DFT results

Task: estimate the r2SCAN result for La2Ru2Zn15 (R-3m).
Answer: energy above the hull (EAH) 20 meV/atom, cohesive energy E_c 2.50 eV/atom, electronic DOS g(E_F) 0.28 per eV per atom, bare Sommerfeld coefficient 12.3 mJ/(mol K²) and volumetric mass density 7.95 g/cm^3

Q: What does r2SCAN give for Pd₂Cu₃Au (#65)?
A: The energy above the hull (EAH) is 6 meV/atom, the cohesive energy E_c is 4.02 eV/atom, the electronic DOS g(E_F) is 0.24 per eV per atom, the bare Sommerfeld coefficient is 3.42 mJ/(mol K²), the volumetric mass density is 12.18 g/cm^3 and the formation energy per atom including spin-orbit coupling is -0.139 eV/atom.

Task: estimate the r2SCAN result for CaGa₂Al₆ (#123).
Answer: energy above the hull (EAH) 48 meV/atom, cohesive energy E_c 3.43 eV/atom, electronic DOS g(E_F) 0.34 per eV per atom, bare Sommerfeld coefficient 7.20 mJ/(mol K²) and volumetric mass density 3.50 g/cm^3

Q: What does r2SCAN give for WFeCo₂ (#225)?
A: The energy above the hull (EAH) is 202 meV/atom, the cohesive energy E_c is 5.43 eV/atom, the electronic DOS g(E_F) is 0.57 per eV per atom, the bare Sommerfeld coefficient is 5.40 mJ/(mol K²), the volumetric mass density is 11.93 g/cm^3 and the formation energy per atom including spin-orbit coupling is 0.102 eV/atom.

Q: What does r2SCAN give for YRh₂Si (#194)?
A: The energy above the hull (EAH) is 21 meV/atom, the cohesive energy E_c is 5.99 eV/atom, the electronic DOS g(E_F) is 0.34 per eV per atom, the bare Sommerfeld coefficient is 3.16 mJ/(mol K²) and the volumetric mass density is 8.11 g/cm^3.

Task: estimate the r2SCAN result for HfTaNbIr (#216).
Answer: energy above the hull (EAH) 90 meV/atom, cohesive energy E_c 7.45 eV/atom, electronic DOS g(E_F) 0.86 per eV per atom, bare Sommerfeld coefficient 8.12 mJ/(mol K²), volumetric mass density 15.51 g/cm^3 and formation energy per atom including spin-orbit coupling -0.497 eV/atom

Q: What does r2SCAN give for BaIrAl₄ (#51)?
A: The energy above the hull (EAH) is 8 meV/atom, the cohesive energy E_c is 4.52 eV/atom, the electronic DOS g(E_F) is 0.35 per eV per atom, the bare Sommerfeld coefficient is 4.92 mJ/(mol K²), the volumetric mass density is 5.59 g/cm^3 and the formation energy per atom including spin-orbit coupling is -0.594 eV/atom.

Task: estimate the r2SCAN result for Y₂Pt₃AgSn₄ (#115).
Answer: energy above the hull (EAH) 115 meV/atom, cohesive energy E_c 4.85 eV/atom, electronic DOS g(E_F) 0.37 per eV per atom, bare Sommerfeld coefficient 8.8 mJ/(mol K²), volumetric mass density 10.17 g/cm^3 and formation energy per atom including spin-orbit coupling -0.709 eV/atom

Task: estimate the r2SCAN result for Sc₄ZrNi₂Bi (#140).
Answer: energy above the hull (EAH) 50 meV/atom, cohesive energy E_c 4.62 eV/atom, electronic DOS g(E_F) 0.77 per eV per atom, bare Sommerfeld coefficient 14.56 mJ/(mol K²), volumetric mass density 6.04 g/cm^3 and formation energy per atom including spin-orbit coupling -0.437 eV/atom

Task: estimate the r2SCAN result for SrPtAuIn2 (P4/nmm).
Answer: energy above the hull (EAH) 21 meV/atom, cohesive energy E_c 3.86 eV/atom, electronic DOS g(E_F) 0.46 per eV per atom, bare Sommerfeld coefficient 5.40 mJ/(mol K²), volumetric mass density 9.70 g/cm^3 and formation energy per atom including spin-orbit coupling -0.708 eV/atom

Task: estimate the r2SCAN result for La₃Pt₄As₂ (#12).
Answer: energy above the hull (EAH) 40 meV/atom, cohesive energy E_c 5.81 eV/atom, electronic DOS g(E_F) 0.34 per eV per atom, bare Sommerfeld coefficient 7.20 mJ/(mol K²), volumetric mass density 10.95 g/cm^3 and formation energy per atom including spin-orbit coupling -1.310 eV/atom

Q: What does r2SCAN give for La₁₂InGa₅ (#71)?
A: The energy above the hull (EAH) is 36 meV/atom, the cohesive energy E_c is 4.01 eV/atom, the electronic DOS g(E_F) is 0.87 per eV per atom, the bare Sommerfeld coefficient is 36.9 mJ/(mol K²) and the volumetric mass density is 6.07 g/cm^3.

Task: estimate the r2SCAN result for NiMnNp2S5 (Cmc21).
Answer: energy above the hull (EAH) 53 meV/atom, cohesive energy E_c 5.01 eV/atom, electronic DOS g(E_F) 0.30 per eV per atom, bare Sommerfeld coefficient 6.30 mJ/(mol K²), volumetric mass density 7.12 g/cm^3 and formation energy per atom including spin-orbit coupling -1.465 eV/atom

Q: What does r2SCAN give for Ca₆Au₃Ge₅ (#8)?
A: The energy above the hull (EAH) is 6 meV/atom, the cohesive energy E_c is 3.79 eV/atom, the electronic DOS g(E_F) is 0.36 per eV per atom, the bare Sommerfeld coefficient is 12.0 mJ/(mol K²), the volumetric mass density is 6.05 g/cm^3 and the formation energy per atom including spin-orbit coupling is -0.788 eV/atom.

Task: estimate the r2SCAN+U result for V₃O₅F (#12).
Answer: energy above the hull (EAH) 21 meV/atom, electronic DOS g(E_F) 0.21 per eV per atom, bare Sommerfeld coefficient 4.50 mJ/(mol K²) and volumetric mass density 4.57 g/cm^3

Task: estimate the r2SCAN result for A15 V₃Pd.
Answer: energy above the hull (EAH) 4 meV/atom, cohesive energy E_c 4.69 eV/atom, electronic DOS g(E_F) 0.87 per eV per atom, bare Sommerfeld coefficient 8.20 mJ/(mol K²) and volumetric mass density 7.79 g/cm^3

Q: What does r2SCAN give for RhAl2 (I4/mmm)?
A: The energy above the hull (EAH) is 43 meV/atom, the cohesive energy E_c is 5.04 eV/atom, the electronic DOS g(E_F) is 0.26 per eV per atom, the bare Sommerfeld coefficient is 1.86 mJ/(mol K²) and the volumetric mass density is 6.22 g/cm^3.

Task: estimate the r2SCAN result for Y₂IrAg (#225).
Answer: energy above the hull (EAH) 15 meV/atom, cohesive energy E_c 5.19 eV/atom, electronic DOS g(E_F) 0.56 per eV per atom, bare Sommerfeld coefficient 5.28 mJ/(mol K²), volumetric mass density 9.23 g/cm^3 and formation energy per atom including spin-orbit coupling -0.623 eV/atom

Q: What does r2SCAN give for Ba₄YSn₃O₁₂ (#229)?
A: The energy above the hull (EAH) is 22 meV/atom, the cohesive energy E_c is 5.42 eV/atom, the electronic DOS g(E_F) is 0.37 per eV per atom, the bare Sommerfeld coefficient is 17.6 mJ/(mol K²), the volumetric mass density is 6.62 g/cm^3 and the formation energy per atom including spin-orbit coupling is -2.612 eV/atom.

Task: estimate the r2SCAN result for Sr₄Pd₂Zn (#8).
Answer: energy above the hull (EAH) 45 meV/atom, cohesive energy E_c 2.82 eV/atom, electronic DOS g(E_F) 0.46 per eV per atom, bare Sommerfeld coefficient 7.63 mJ/(mol K²) and volumetric mass density 4.56 g/cm^3

Task: estimate the r2SCAN result for Ca2Pd3Ga (R-3m).
Answer: energy above the hull (EAH) 0.0 meV/atom, cohesive energy E_c 4.03 eV/atom, electronic DOS g(E_F) 0.42 per eV per atom, bare Sommerfeld coefficient 5.88 mJ/(mol K²) and volumetric mass density 6.93 g/cm^3

Q: What does r2SCAN give for TaZn (Cmme)?
A: The energy above the hull (EAH) is 119 meV/atom, the cohesive energy E_c is 4.74 eV/atom, the electronic DOS g(E_F) is 0.36 per eV per atom, the bare Sommerfeld coefficient is 1.70 mJ/(mol K²), the volumetric mass density is 12.72 g/cm^3 and the formation energy per atom including spin-orbit coupling is -0.025 eV/atom.

Task: estimate the r2SCAN+rVV10 result for SrPdSb (#194).
Answer: energy above the hull (EAH) 0.0 meV/atom, cohesive energy E_c 4.06 eV/atom, electronic DOS g(E_F) 0.77 per eV per atom, bare Sommerfeld coefficient 5.46 mJ/(mol K²), volumetric mass density 6.49 g/cm^3 and formation energy per atom including spin-orbit coupling -0.992 eV/atom

Task: estimate the r2SCAN+U result for Ti2VO5 (Cmcm).
Answer: energy above the hull (EAH) 32 meV/atom, electronic DOS g(E_F) 0.21 per eV per atom, bare Sommerfeld coefficient 3.92 mJ/(mol K²) and volumetric mass density 4.06 g/cm^3